Calculated properties

Mg3Cd2 (space group C2/m) by r²SCAN => unit cell volume 224.7 Å³, number of atoms in the cell 10